| Compound | Symmetry | System | observed | Functional | Static dielectric constant |
|---|---|---|---|---|---|
| PbZrO3 | #11 | at 4 GPa | PbZrO3 (Pbam) at ambient pressure: static permittivity 80 (ceramic, 298 K, small alternating voltage) | PBEsol | 27.7 |
| AgZn2AlSe4 | #121 | - | - | r2SCAN | 9.2 |
| Sr2ZnSbAs | #36 | - | - | r2SCAN and r2SCAN+rVV10 | 16.8 |
| KGaH2 | Cmcm | - | - | r2SCAN | 8.4 |
| Cu2GaScO4 | P-3m1 | - | - | PBEsol | 12.0 |
| La2Hf2O7 | Fd-3m | on the lattice of Lu2Hf2O7 | La2Hf2O7 (pyrochlore, Fd-3m): static permittivity 22 (298 K, approximate, 25 nm epitaxial film on Si(001), high frequency, C-V accumulation capacitance) | PBEsol | 18.6 |
| KCdZn2(BO3)2F | #163 | - | - | r2SCAN | 7.6 |
| La3AlCrS7 | #4 | - | - | r2SCAN and PBEsol+U | 19.5 |
| ordered BeZnS1.25Se0.75 | #160 | - | - | PBEsol | 8.5 |
| ordered BaSe0.75Te0.25 | #139 | - | - | PBEsol | 14.6 |
| RbBaSrO6I | #146 | with the lattice vectors of CsBaSrO6I | - | r2SCAN | 9.5 |
| ZnCd3P8 | P1 | - | - | r2SCAN | 10.5 |